Calculated properties

According to r2SCAN+D3(BJ), rhombohedral BSF (R3m, rhombohedral) (remark: without LO-TO splitting) has a top optical phonon of 1216 cm⁻¹.

At the rev-vdW-DF2 level, orthorhombic Sr₂AgZn (Amm2, orthorhombic) (remark: without LO-TO splitting) shows a top optical phonon of 150 cm⁻¹.

According to r2SCAN meta-GGA, FeNi3 (P63/mmc) (remark: without LO-TO splitting) has a top optical phonon of 302 cm⁻¹.

According to MACE-MPA-0 (machine-learned potential), cubic In₆LuScO₂ (Fm3̄m, cubic) (fixed Y₆LuScO₂ cell) (remark: without LO-TO splitting) has a top optical phonon of 218 cm⁻¹.

According to MACE-MPA-0 (machine-learned potential), triclinic Na₂CuAsO₄ (P1, triclinic) (remark: doubtful; without LO-TO splitting) has a top optical phonon of 712 cm⁻¹.

According to PET-OMat-S (machine-learned potential), Ta4Co3Ni (Amm2) (remark: without LO-TO splitting) has a top optical phonon of 231 cm⁻¹.

At the PET-MAD-S 1.6 (machine-learned potential) level, rhombohedral Mg₄RhPd₂Au (R3̄m, rhombohedral) (ε_[0001] = -2%, uniaxial) (remark: without LO-TO splitting) shows a top optical phonon of 314 cm⁻¹.

According to PET-MAD-S 1.6 (machine-learned potential), hexagonal ScSeF (P6₃/mmc, hexagonal) (remark: without LO-TO splitting) has a top optical phonon of 355 cm⁻¹.

According to r2SCAN meta-GGA, Ruddlesden-Popper Sr₃Fe₂O₆ (+4.5% shear deformation between [001] and [110]) (remark: not the ground state; without LO-TO splitting) has a top optical phonon of 619 cm⁻¹.

According to r2SCAN meta-GGA, Nb2Ru3Sn2 (R3m) (remark: without LO-TO splitting) has a top optical phonon of 236 cm⁻¹.

According to HSE06 hybrid DFT, cubic La₆LuScO₂ (Fm3̄m, cubic) (remark: without LO-TO splitting) has a top optical phonon of 292 cm⁻¹.

According to PET-OMat-S (machine-learned potential), hexagonal AuSn (P6̄m2, hexagonal) (fixed AuAl cell) (remark: without LO-TO splitting) has a top optical phonon of 200 cm⁻¹.